Compound & Space group & Functional & Remark & Result \\
\hline
hexagonal KZnSb & P-6m2 & r2SCAN and r2SCAN+rVV10 & signs depend on the cell's orientation & ionic contribution to the electro-optic coefficient r22 0.76 pm/V \\
monoclinic Ag2In2GeS6 & Cc & r2SCAN & signs depend on the cell's orientation & ionic contribution to the electro-optic coefficient r11 -1.83 pm/V; ionic contribution to the electro-optic coefficient r42 -1.20 pm/V; ionic contribution to the electro-optic coefficient r53 0.85 pm/V; ionic contribution to the electro-optic coefficient r31 0.67 pm/V; ionic contribution to the electro-optic coefficient r23 -0.34 pm/V; ionic contribution to the electro-optic coefficient r13 -0.62 pm/V \\